When WO3 (P21/c) is measured, the band gap is 2.8 eV (approximate). We ran DD-r2SCANH with spin-orbit coupling on WO₃ (space group Amm2) and found that its calculated electronic band gap is 3.32 eV. When Lu₂SeS₂ (space group Immm) is calculated with HSE06, the calculated smallest direct gap is 3.22 eV and the calculated electronic band gap Eg with SOC included is 2.53 eV. We ran r2SCAN on V3Mo3Fe (space group P21/m) and found that its average Bader volume of V is 11.3 Å³, its average Bader volume of Mo is 16.6 Å³ and its average Bader volume of Fe is 14.5 Å³. When BiRhP (space group P2₁/c) is calculated with r2SCAN, the solar absorptance at zero transmittance is 47 %, the visible light transmittance of a 10 nm film is 15 %, the spectral width of the hyperbolic regime is 0.00 eV and the average interband ε₂ between 800 and 2500 nm is 22. We ran r2SCAN+rVV10 on a (211) slab of OsPbO₃ (space group Fd3̄m) and found that its surface energy per unit area is 1.32 J/m^2. We ran r2SCAN on a neutral missing Ba atom (v_Ba) (site 1 of 2) in Ru₃TaBa₄O₁₂ (space group R3̄m) (40-atom supercell, referenced to the pure elements) and found that its E_f is 6.60 eV. When GaIn₄As₃Sb₂ (space group R3m) (+1% equibiaxial strain in (112̄0)) is calculated with r2SCAN, the unit-cell parameter c is 54.49 angstrom, the density is 5.449 g/cm^3, the average nearest-neighbor distance is 2.664 angstrom, the shortest In–X distance (X in the first shell) is 2.647 angstrom, the largest In–ligand distance in the first coordination shell is 2.849 angstrom and the ε⊥ (normal to the (112̄0) plane) is -0.781 %. When AuPd₃As₈ (space group R3̄) is calculated with r2SCAN, the D(EF) is 0.32 per eV per atom. We ran r2SCAN on PdZr₂H₂ (space group I4/mmm) and found that its interband ε2 at 0.5 eV is 63, its interband ε2 at 0.75 eV is 36, its interband ε2 at 1 eV is 27, its interband ε2 at 1.25 eV is 22, its interband ε2 at 1.5 eV is 14 and its interband ε2 at 2 eV is 8.7. We ran r2SCAN+rVV10 on HgNa₂Cl₄ (space group Cmmm) and found that its atomic volume is 24.4 Å^3/atom. We ran r2SCAN+SOC on MoNb₂Ta₅C₈ (space group Pm) (remark: doubtful: it includes the strain energy of another functional's geometry) and found that its formation energy from the elements is -0.28 eV per atom. We ran HSE06 on Ba₃As₂O₈ (space group R3̄m) and found that its calculated electronic band gap is 6.28 eV. When AgTi₂ZrC (space group P4/mmm) is calculated with r2SCAN, the interband ε2 at 0.5 eV is 16, the interband ε2 at 0.75 eV is 23, the interband ε2 at 1 eV is 20, the interband ε2 at 1.25 eV is 23, the interband ε2 at 1.5 eV is 22 and the interband ε2 at 2 eV is 23. We ran r2SCAN on AgPdBF₆ (space group P1) and found that its 2p-projected electron count per F site in the occupied bands is 5.5 and its centre of gravity of the occupied F 2p states with respect to the top of the valence band is -5.20 eV. When Sm2ZrS5 (space group Pnma) is calculated with r2SCAN, the one-dimensional rms displacement of Sm atoms at 298 K is 0.080 angstrom, the one-dimensional rms displacement of Zr atoms at 298 K is 0.074 angstrom and the one-dimensional rms displacement of S atoms at 298 K is 0.082 angstrom. When HgCuTlS₂ (space group P2/c) is calculated with r2SCAN+rVV10, the E_above_hull is 71 meV atom⁻¹, the cohesive energy is 2.92 eV per atom, the density is 7.35 g/cm^3 and the ΔEf with SOC is -0.218 eV per atom.